Simulation summary

DFT (PBEsol) run on tetragonal Ca-Zn-Ga compound CaZnGa3 [I-4m2] finished: unit cell volume = 187.3 Å³, number of atoms in the cell = 10
r2SCAN meta-GGA run on BaCu2SiTe4 [I222] finished: unit cell volume (16 atoms) = 506.2 Å³, volume per atom = 31.64 Å³
optPBE-vdW run on rhombohedral Be3ZnTeS3 [R3m] finished: unit cell volume (hexagonal axes) = 433.1 Å³, number of formula units Z = 3
r2SCAN meta-GGA run on Ti3Ni20P6 [R3m] finished: unit cell volume (hexagonal axes) = 999.6 Å³, number of formula units Z = 3
HSE06 hybrid DFT run on tetragonal Ti-Ni-Ga compound TiNi2Ga [P4/mmm] finished: unit cell volume = 51.16 Å³, number of formula units Z = 1, volume per atom = 12.79 Å³
r2SCAN meta-GGA run on Cs2NaLuCl6 double perovskite finished: unit cell volume (Z = 4) = 1208 Å³, volume per atom = 30.19 Å³
SCAN+rVV10 run on stibnite (Sb2S3) [Pnma] finished: unit cell volume (20 atoms) = 489.7 Å³
DFT (PBE) run on orthorhombic Sc-Ni-Al compound ScNiAl [Pnma] finished: unit cell volume (Z = 4) = 192.7 Å³
r2SCAN meta-GGA run on hexagonal YGe3N3 [P6322] finished: unit cell volume (28 atoms) = 468.7 Å³
HSE06 hybrid DFT run on Sc2TaC2 [C2/c] finished: unit cell volume = 289.1 Å³, number of formula units Z = 4, volume per atom = 14.46 Å³
DFT (PBE) run on trigonal palladium tin antimonide Pd3Sn7Sb2 [P-3m1] finished: unit cell volume (Z = 1) = 307.4 Å³
PET-OMAD-S (machine-learned potential) run on AlB2-type HfB2 [P6/mmm] finished: unit cell volume (Z = 1) = 29.27 Å³, volume per atom = 9.757 Å³
HSE06 hybrid DFT run on rhombohedral lithium magnesium fluoride LiMgF3 [R3c] finished: unit cell volume (hexagonal axes) = 300.3 Å³, number of formula units Z = 6
MACE-MPA-0 (machine-learned potential) run on orthorhombic calcium magnesium cadmium oxide CaMgCd2O4 [Cmmm] finished: unit cell volume (Z = 2) = 203.5 Å³
r2SCAN meta-GGA run on cubic Sc-Os-Rh compound Sc2OsRh [Fm-3m] finished: unit cell volume = 263.2 Å³, number of atoms in the cell = 16
OFR2 run on tetragonal silver tin antimonide Ag4SnSb [P4mm] finished: unit cell volume = 121.1 Å³, number of atoms in the cell = 6, volume per atom = 20.18 Å³
DFT (PBEsol) run on tetragonal Ru-Ir-Ni-Cu compound RuIrNi2Cu8 [I4/mmm] finished: unit cell volume = 279.3 Å³, number of atoms in the cell = 24
DFT-LDA run on cubic ordered Ba0.5Sr0.5TiO3 [Fm-3m] finished: unit cell volume = 477.9 Å³, number of atoms in the cell = 40, volume per atom = 11.95 Å³
HSE06 hybrid DFT run on rhombohedral strontium niobium oxide SrNbO2 [R-3m] finished: unit cell volume (hexagonal axes, Z = 3) = 154.2 Å³
MACE-MPA-0 (machine-learned potential) run on tetragonal Ta-Ag-Ga compound TaAg2Ga3 [P4mm] finished: unit cell volume (Z = 1) = 104.0 Å³
r2SCAN meta-GGA run on cubic Sr-Ca-Pd compound SrCaPd2 [Fm-3m] finished: unit cell volume = 376.2 Å³, number of formula units Z = 4
HSE06 hybrid DFT run on CrB [Cmcm] finished: unit cell volume (Z = 4) = 64.39 Å³
HSE06 hybrid DFT run on hexagonal lanthanum copper oxide LaCuO2 [P63/mmc] finished: unit cell volume = 144.4 Å³, number of atoms in the cell = 8
r2SCAN+SOC run on cubic Ti [Im-3m] finished: unit cell volume (2 atoms) = 34.42 Å³
PBE+U run on orthorhombic potassium nickel gallium fluoride K2NiGaF7 [Imma] finished: unit cell volume (Z = 4) = 644.2 Å³
r2SCAN meta-GGA run on orthorhombic uranium chromium carbide UCrC2 [Pnma] finished: unit cell volume = 187.5 Å³, number of atoms in the cell = 16, volume per atom = 11.72 Å³
DFT (PBEsol) run on tetragonal Rh-Pt compound RhPt [P4/mmm] finished: unit cell volume = 28.66 Å³, number of atoms in the cell = 2
PET-OMAD-S (machine-learned potential) run on hexagonal zirconium hafnium carbide ZrHfC2 [P-6m2] finished: unit cell volume = 59.64 Å³, number of formula units Z = 1
DFT (PBEsol) run on tetragonal protactinium bromide PaBr4 [I41/amd] finished: unit cell volume (20 atoms) = 608.2 Å³
vdW-DF3-opt2 run on rhombohedral Ta2In2CS2 [R-3m] finished: unit cell volume (hexagonal axes) = 390.8 Å³, number of atoms in the cell = 21
r2SCAN meta-GGA run on SrMg3Te4 [P3m1] finished: unit cell volume = 282.2 Å³, number of atoms in the cell = 8
DFT (PBEsol) run on tetragonal Bi2O2Se [I4/mmm] finished: unit cell volume (Z = 2) = 182.3 Å³